First-principles data

CsCl-type CsAu (space group Pm-3m) by DFT-r2SCAN → unit cell volume 78.38 Å³, number of formula units Z 1
KAcSnS3 (potassium actinium tin sulfide) (space group P2_1/m) by r2SCAN+rVV10 → unit cell volume (Z = 2) 386.2 Å³
intermetallic Fe2Pd6Cu (space group Fmmm) by PET-OMat-S (machine-learned potential) → unit cell volume (36 atoms) 519.2 Å³
intermetallic MnFe8Pt2Ni (space group Pmm2) by DFT-PBEsol (remark: doubtful) → unit cell volume 139.9 Å³, number of formula units Z 1
sulvanite Cu3NbSe4 (space group P-43m) by revPBE+D3 → unit cell volume 167.0 Å³, number of atoms in the cell 8
1T-PtS2 by revPBE (remark: it relaxed far from the starting structure) → unit cell volume 91.62 Å³, number of formula units Z 1, volume per atom 30.54 Å³
TiCo10B3 (space group Fm-3m) by DFT-r2SCAN → unit cell volume 1113 Å³, number of atoms in the cell 112
intermetallic Ir2MgGa (space group Fm-3m) by DFT (LDA) → unit cell volume 220.2 Å³, number of formula units Z 4